{"formula": "GaGeSb", "sg": "R3̄m", "xc": "r2SCAN+rVV10", "Ge NQCC (absolute value) [MHz]": 1.86, "frequency of the uppermost Ge NQR line [MHz]": 0.310, "EFG tensor eigenvalue Vzz for Sb [×10²¹ V/m²]": 20.7, "EFG asymmetry parameter η at the Sb site": 0.00, "Sb NQCC (absolute value) [MHz]": 272, "frequency of the uppermost Sb NQR line [MHz]": 81.5}
{"formula": "BaMgSiSe4", "sg": "P21/m", "xc": "r2SCAN+rVV10", "Mg NQCC (absolute value) [MHz]": 5.62, "frequency of the uppermost Mg NQR line [MHz]": 1.58, "EFG tensor eigenvalue Vzz for Si [×10²¹ V/m²]": -1.09, "EFG asymmetry parameter η at the Si site": 0.78}
{"formula": "Rb₂LiGeI₅", "sg": "Cmc2₁", "xc": "r2SCAN+rVV10", "Ge NQCC (absolute value) [MHz]": 20.2, "frequency of the uppermost Ge NQR line [MHz]": 3.36}
{"formula": "CdSnSbP", "sg": "Cc", "xc": "r2SCAN+rVV10", "Sb NQCC (absolute value) [MHz]": 347, "frequency of the uppermost Sb NQR line [MHz]": 97.8, "EFG tensor eigenvalue Vzz for P [×10²¹ V/m²]": -5.64, "EFG asymmetry parameter η at the P site": 0.89}
{"formula": "La₂Rh₄InGe₃", "sg": "P4̄m2", "xc": "r²SCAN", "In NQCC (absolute value) [MHz]": 128, "frequency of the uppermost In NQR line [MHz]": 21.3}
{"formula": "TiNbInC", "sg": "P6̄m2", "xc": "r²SCAN", "Nb NQCC (absolute value) [MHz]": 33.7, "frequency of the uppermost Nb NQR line [MHz]": 5.61, "EFG tensor eigenvalue Vzz for C [×10²¹ V/m²]": 0.11, "EFG asymmetry parameter η at the C site": 0.00}
{"formula": "YFeIrO₆", "sg": "P3̄1c", "xc": "r2SCAN+U", "O NQCC (absolute value) [MHz]": 5.67, "frequency of the uppermost O NQR line [MHz]": 1.64}
{"formula": "Ni2(OH)3Cl", "sg": "R-3m", "xc": "r2SCAN+U", "H NQCC (absolute value) [MHz]": 0.301, "frequency of the uppermost H NQR line [MHz]": 0.227, "EFG tensor eigenvalue Vzz for Cl [×10²¹ V/m²]": 1.59, "EFG asymmetry parameter η at the Cl site": 0.00, "Cl NQCC (absolute value) [MHz]": 3.15, "frequency of the uppermost Cl NQR line [MHz]": 1.57}
{"formula": "NaVN2", "sg": "I-42d", "xc": "r²SCAN", "V NQCC (absolute value) [MHz]": 0.088, "frequency of the uppermost V NQR line [MHz]": 0.019, "EFG tensor eigenvalue Vzz for N [×10²¹ V/m²]": -1.08, "EFG asymmetry parameter η at the N site": 0.62, "N NQCC (absolute value) [MHz]": 0.536, "frequency of the uppermost N NQR line [MHz]": 0.485}
{"formula": "Y₂TiMoO₈", "sg": "I4̄", "xc": "r²SCAN", "Mo NQCC (absolute value) [MHz]": 5.46, "frequency of the uppermost Mo NQR line [MHz]": 1.64}
{"formula": "C₅H₆BrClN₄", "sg": "C2/c", "xc": "r2SCAN+rVV10", "Cl NQCC (absolute value) [MHz]": 68.5, "frequency of the uppermost Cl NQR line [MHz]": 34.4}
{"formula": "MgAl₂(AsO₄)₂(OH)₂·8H₂O", "sg": "P1̄", "xc": "r²SCAN", "As NQCC (absolute value) [MHz]": 19.3, "frequency of the uppermost As NQR line [MHz]": 9.76}
{"formula": "Ba2Ge2Bi", "sg": "Cmmm", "xc": "r2SCAN+rVV10", "Ge NQCC (absolute value) [MHz]": 50.5, "frequency of the uppermost Ge NQR line [MHz]": 8.42, "EFG tensor eigenvalue Vzz for Bi [×10²¹ V/m²]": 111, "EFG asymmetry parameter η at the Bi site": 0.14, "Bi NQCC (absolute value) [MHz]": 1133, "frequency of the uppermost Bi NQR line [MHz]": 189}
{"formula": "Ba₂MgGa₇", "sg": "P4̄m2", "xc": "r²SCAN", "Mg NQCC (absolute value) [MHz]": 6.73, "frequency of the uppermost Mg NQR line [MHz]": 2.02}
{"formula": "Sr₂MnReO₆ double perovskite", "xc": "r2SCAN+U", "Mn NQCC (absolute value) [MHz]": 14.6, "frequency of the uppermost Mn NQR line [MHz]": 4.35, "EFG tensor eigenvalue Vzz for Re [×10²¹ V/m²]": 12.8, "EFG asymmetry parameter η at the Re site": 0.34, "Re NQCC (absolute value) [MHz]": 599, "frequency of the uppermost Re NQR line [MHz]": 176}
{"formula": "RbNaYF5", "sg": "C2/c", "xc": "r²SCAN", "Na NQCC (absolute value) [MHz]": 1.86, "frequency of the uppermost Na NQR line [MHz]": 0.981, "EFG tensor eigenvalue Vzz for Y [×10²¹ V/m²]": 5.52, "EFG asymmetry parameter η at the Y site": 0.46}
{"formula": "Pd₇GeSb₂", "sg": "I4/mmm", "xc": "r²SCAN", "Sb NQCC (absolute value) [MHz]": 138, "frequency of the uppermost Sb NQR line [MHz]": 41.3}
{"formula": "CsCeS₂", "sg": "R3̄m", "xc": "r2SCAN+rVV10", "S NQCC (absolute value) [MHz]": 0.374, "frequency of the uppermost S NQR line [MHz]": 0.187}
{"formula": "C₁₅H₁₁Br₂MnN₃", "sg": "C2/c", "xc": "r2SCAN+rVV10", "Br NQCC (absolute value) [MHz]": 104, "frequency of the uppermost Br NQR line [MHz]": 52.3}
{"formula": "Mg₂Ga₆Al", "sg": "Amm2", "xc": "r²SCAN", "Al NQCC (absolute value) [MHz]": 2.05, "frequency of the uppermost Al NQR line [MHz]": 0.605}
{"formula": "LiInSnCl₆", "sg": "P3̄1c", "xc": "r2SCAN+rVV10", "In NQCC (absolute value) [MHz]": 9.40, "frequency of the uppermost In NQR line [MHz]": 1.57, "EFG tensor eigenvalue Vzz for Sn [×10²¹ V/m²]": -0.55, "EFG asymmetry parameter η at the Sn site": 0.00, "EFG tensor eigenvalue Vzz for Cl [×10²¹ V/m²]": 11.9, "EFG asymmetry parameter η at the Cl site": 0.66}
{"formula": "CoNiRh", "sg": "Imm2", "xc": "r²SCAN", "Ni NQCC (absolute value) [MHz]": 6.55, "frequency of the uppermost Ni NQR line [MHz]": 3.29, "EFG tensor eigenvalue Vzz for Rh [×10²¹ V/m²]": -1.72, "EFG asymmetry parameter η at the Rh site": 0.90}
{"formula": "Sr2Pt4ZnIn3", "sg": "P-4m2", "xc": "r²SCAN", "Zn NQCC (absolute value) [MHz]": 11.1, "frequency of the uppermost Zn NQR line [MHz]": 3.32}
{"formula": "Sr2InReN4", "sg": "P-1", "xc": "r²SCAN", "Re NQCC (absolute value) [MHz]": 513, "frequency of the uppermost Re NQR line [MHz]": 145}